First-principles data

Task: estimate the DFT (r2SCAN) result for tetragonal La₄Y₅ in I4/mmm.
Answer: elastic constant C11 66.8 GPa, elastic constant C12 1.4 GPa, elastic constant C13 22.2 GPa, elastic constant C33 49.7 GPa, elastic constant C44 32.2 GPa and elastic constant C66 10.4 GPa

Q: What does hybrid DFT (HSE06) give for RbNaZnO2 in C2/c?
A: The calculated electronic band gap is 3.37 eV.

Task: estimate the DFT (r2SCAN) result for orthorhombic AgPS in Pnma.
Answer: density-of-states mass of conduction electrons 2.5 m_0, conduction band effective density of states N_c at 300 K 9.8e+19 per cm³, ΔE to next CB 0.00 eV, effective mass of a hole (m*_h) 0.40 m_0, hole DOS mass m_dh 0.58 m_0 and VB effective density of states at 300 K 1.1e+19 per cm³

Task: estimate the rVV10 result for monoclinic TlNbOBr₄ in C2 (shear strain of +5.4% between the [010] and [100] directions) (remark: without LO-TO splitting).
Answer: maximum zone-center phonon frequency (no LO-TO splitting) 647 cm-1

Task: estimate the r2SCAN with HSE06 band edges result for interstitial Rh in RhF3 in R-3c.
Answer: 300 K emission peak width (FWHM) for capture of a VBM hole by the 0 charge state 0.34 eV

Task: estimate the PET-MAD-S 1.6 (machine-learned potential) result for a neutral Y vacancy in Y3NiIn5 in P31m (27-atom cell, from the pure elements).
Answer: formation enthalpy 3.04 eV

Task: estimate the r2SCAN with HSE06 band edges result for a Dy-on-Na substitution (Dy_Na) in moskvinite KNa₂YSi₆O₁₅ (remark: further charges may be stable; 4f levels left out).
Answer: (2+/0) level relative to the valence band maximum 5.67 eV and (2+/0) level's depth below the conduction band minimum 1.04 eV

Q: What does DFT (r2SCAN) give for orthorhombic Ca₄Ga₃Ge in Pmm2?
A: The real dielectric function ε_1(633 nm) is 7.0 and the imaginary relative permittivity (2nk) at 633 nm is 16.